Calculated properties

| Formula | Space group | Functional | Result |
|---|---|---|---|
| SrCaSn2O6 | Imm2 | MACE-MPA-0 (machine-learned potential) | volume of the unit cell 267.4 Å³; number of formula units Z 2; volume per atom 13.37 Å³ |
| AlNi2Si | Fm-3m | r²SCAN | volume of the unit cell 178.4 Å³; number of formula units Z 4 |